Simulation summary

Q: What does PBEsol give for CuIrS2(100) (space group P2/m, no. 10) (5.9 Å thick film)?
A: The surface IP is 4.3 eV.

Task: estimate the HSE06 result for the (001) surface of Ba4Sn3O10 (space group I4/mmm) (ending in O over Ba, from the bulk band edges).
Answer: surface IP 4.8 eV

Task: estimate the r2SCAN result for NiAs2O6(0001) (space group P-31m, no. 162).
Answer: surface IP 6.6 eV

Q: What does r2SCAN give for DyP5(010) (space group P2_1/m, no. 11) (a half-occupied layer of DyP termination above P, from the bulk band edges) (remark: 4f levels left out)?
A: The surface IP is 4.8 eV.

Task: estimate the HSE06 result for HfNbO4(100) (space group I4_1md, no. 109) (O termination above HfNbO2, from the bulk band edges).
Answer: surface IP 5.1 eV

Task: estimate the mTASK result for neutral antisite Te on the Se sublattice in a sheet of Sb2SeTe2 (20-site supercell) (remark: doubtful).
Answer: IP 5.1 eV

Task: estimate the r2SCAN result for AgBiW2O8(110) (space group C2/m, no. 12).
Answer: surface IP 6.6 eV

Q: What does HSE06 give for the (111) surface of AgBiFe2O6(O2) (space group P1, no. 1) (O termination above O and FeO, from the bulk band edges)?
A: The surface IP is 6.7 eV.

Q: What does HSE06 give for Ga7AlAs8(100) (space group F-43m, no. 216) (a half-occupied layer of Ga termination above 4 As, from the bulk band edges)?
A: The surface IP is 5.0 eV.

Task: estimate the LDA result for the (001) surface of YInO3 (space group Pnma) (8.2 Å film).
Answer: surface IP 6.3 eV

Task: estimate the PBEsol result for CuVO3(010) (space group Cm, no. 8) (7.8 Å thick film).
Answer: surface IP 5.0 eV

Task: estimate the HSE06 result for the (100) surface of ErMoB4 (space group Pbam) (ending in B (out of ErMoB) over B, ErMo (out of ErMoB) and B, from the bulk band edges) (remark: 4f levels left out).
Answer: surface IP 4.7 eV

Task: estimate the r2SCAN result for KPrF4(100) (space group Pnma, no. 62) (a half-occupied layer of F termination above 2 F and F, from the bulk band edges) (remark: 4f levels left out).
Answer: surface IP 8.6 eV

Q: What does HSE06 give for the (101) surface of K2LiAlP2 (space group Ibam) (ending in KP over LiAl, from the bulk band edges)?
A: The surface IP is 3.8 eV.

Task: estimate the r2SCAN result for the (102) surface of chalcopyrite CuAlS2 (space group I-42d) (ending in CuAlS2 over CuAlS2, from the bulk band edges).
Answer: surface IP 5.6 eV

Task: estimate the PBEsol+D3(BJ) result for In2Ga3P2Sb3(010) (space group Cm, no. 8) (4.2 Å thick film).
Answer: surface IP 5.0 eV

Task: estimate the HISS result for Cs2RbGaF6(110) (space group Fm-3m, no. 225) (12.9 Å thick film).
Answer: surface IP 9.2 eV

Q: What does MGGAC give for a nanosheet of Al2S2Se (space group C2/m, no. 12) (thickness 1 layer) (remark: doubtful)?
A: The surface IP is 6.5 eV.

Task: estimate the r2SCAN+rVV10 result for the (111) surface of K2PdBr4 (space group P4/mmm) (ending in Br over K2PdBr2, from the bulk band edges).
Answer: surface IP 6.2 eV

Task: estimate the HSE06 result for the (001) surface of Hf7ZrO16 (space group P1) (ending in 2 O over 2 O, 2 Hf, 2 Hf, 2 O, 2 O, 2 O, 2 O and 2 Hf, from the bulk band edges).
Answer: surface IP 8.7 eV

Task: estimate the HSE06 result for Mg3Nb6O11(10-10) (space group P-3m1, no. 164) (a half-occupied layer of O termination above MgO, from the bulk band edges).
Answer: surface IP 4.3 eV

Q: What does HSE06 give for SrTaF7(010) (space group P2_1/m, no. 11) (F termination above F and SrTaF3, from the bulk band edges)?
A: The surface IP is 11.1 eV.

Task: estimate the HSE06 result for LaY(AsO4)2(112) (space group I-4, no. 82) (O termination above O, from the bulk band edges).
Answer: surface IP 8.6 eV

Q: What does r2SCAN+U+rVV10 give for Ni(BF4)F(100) (space group P4/n, no. 85)?
A: The surface IP is 8.5 eV.